DFT results

compound; space group; method; abs(C_Q) for La [MHz]; highest NQR transition frequency for La [MHz]; electric field gradient V_zz at Cd [×10²¹ V/m²]; electric field gradient asymmetry η at the cadmium nucleus
K2LaCdF8; Pmmm; r²SCAN; 36.9; 7.10; -5.99; 0.56